Calculated properties

zinc-blende HfC in F-43m; RPBE; cell volume V (8 atoms): 130.4 Å³; volume per atom: 16.30 Å³
In3SnO6 in R3; DFT (r2SCAN); unit cell volume (hexagonal axes, Z = 3): 391.5 Å³
RbLi2LaF6 in P4/mmm; DFT (r2SCAN); unit cell volume (10 atoms): 120.6 Å³
K2Hf2O5 in C2/m; DFT (r2SCAN); unit cell volume: 322.9 Å³; number of atoms in the cell: 18
Al3C2N in P3m1; DFT (r2SCAN); unit-cell volume (72 atoms): 799.2 Å³; volume per atom: 11.10 Å³
AgZrO3 in P-1; DFT (r2SCAN); cell volume V (80 atoms): 1036 Å³
Bi2O2Se in I4/mmm; DFT (PBE); unit cell volume: 190.9 Å³; number of atoms in the cell: 10; volume per atom: 19.09 Å³
BiSbTe3 in R3m; PBE+D3(BJ); unit cell volume (hexagonal axes): 484.9 Å³; number of formula units Z: 3
Fe3CoAu2 in P3m1; PET-OMat-S (machine-learned potential); unit cell volume (Z = 1): 84.69 Å³
SrAuZn2Ga in Imm2; DFT (r2SCAN); cell volume: 208.0 Å³; number of formula units Z: 2; volume per atom: 20.80 Å³
matlockite PbClF; r2SCAN+rVV10; volume of the unit cell (6 atoms): 120.1 Å³
Hf3C2N in I4/mmm; SevenNet-l3i5 (machine-learned potential); unit cell volume (Z = 2): 147.8 Å³